According to DFT (r2SCAN), the potassium calcium vanadium oxide KCaV3O9 (P-6c2) has a cell volume (28 atoms) of 486.4 Å³ and a volume per atom of 17.37 Å³.
According to hybrid DFT (HSE06), orthoferrite SmFeO3 (Pnma) has a cell volume V of 232.2 Å³ and a number of atoms in the cell of 20.